Simulation summary

r²SCAN+rVV10 gives CaY2Se4 (space group #74) an energy above hull of 18 meV/atom, a cohesive energy of 5.32 eV/atom and a density of 4.54 g/cm³. In experiments on CaY2Se4 (Yb3Se4 type), the density is 4.47 g/cm³ (X-ray).

r²SCAN predicts that KAg2Cd2F7 (space group #44) has a distance to the next valence band of 0.00 eV.

r²SCAN+rVV10 gives Pm-3m FeCo(110) deposited on F-43m ZnSe(110) a shortest distance across of 2.33 Å and an interface dipole of 0.827 eV.

r²SCAN+rVV10 predicts that Sc2SnO2 (space group I4/mmm) has a magnetic moment of 0.0 μB/atom.

r²SCAN gives WAlB (space group Cmcm) a formation energy of -0.3 eV/atom.

PET-OMAD-S (machine-learned potential) predicts that As substituting for Ge in SrMg6Ge2 (space group P4/mmm) (1 in 8) has a substitution energy of -0.6 eV.

r²SCAN gives Li3GaSiO5 (space group Pna21) an electron effective mass of 0.59 m_e.

HSE predicts that YTiRu2 (space group #123) has a lowest optical phonon at the zone centre (negative if imaginary) of 126.0 cm⁻¹.

r²SCAN with HSE06 band edges gives La on Sr's site in Sr2GaTaO6 (space group I4/m) (in the growth that favours it most) (remark: further charges may be stable) a formation energy with Fermi level in mid gap of -0.62 eV.

OFR2 gives a (001)-cut slab of Sr3Au2Ge2 (thickness: approx. 14 Å, indexing: ordered cell, substitution: Ba for outermost Sr) a work function of 2.4 eV.

r²SCAN gives the (110) surface of Ho3InN (space group Pm-3m) a surface energy of 1.5 J/m2.

r²SCAN predicts that BaCdPF (space group #129) has an electron Frohlich coupling of 1.20, an electron polaron binding of 41 meV, an electron polaron mass of 0.36 m_e and a mean longitudinal polar phonon of 33 meV.

r²SCAN gives Bi3AuO6 (space group #10) an electron Frohlich coupling of 3.16, an electron polaron binding of 116 meV, an electron polaron mass of 2.4 m_e and a mean longitudinal polar phonon of 35 meV.

GGA-PBEsol predicts that Pb4SnTe5 (space group Immm) has a volume of 33 Å³/atom.

LAK predicts that LaHgPb (space group #186) has a volume of 32 Å³/atom.

HSE06+D3 predicts that HfS2 (hafnium disulfide) (space group #166) (at p = 0.5 GPa) has a lowest optical phonon at the zone centre (negative if imaginary) of 159.7 cm⁻¹.